Computed values

Cu3Rh2Sr2 (space group C2/m, #12) / r²SCAN (remark: metallic, and in good metals electrons carry most of the heat) / B/G: 2.67 / P-wave velocity V_P: 4.06 km s⁻¹ / S-wave velocity V_S: 2.03 km s⁻¹ / Debye sound velocity v_D: 2.28 km s⁻¹ / Debye temp.: 250 K / lower limit of lattice thermal conductivity: 0.62 W m-1 K-1
defect antifluorite CoLi6O4 / r2SCAN+U / B/G: 1.53 / P-wave velocity V_P: 7.95 km s⁻¹ / S-wave velocity V_S: 4.69 km s⁻¹ / Debye sound velocity v_D: 5.20 km s⁻¹ / Debye temp.: 748 K / lower limit of lattice thermal conductivity: 2.2 W m-1 K-1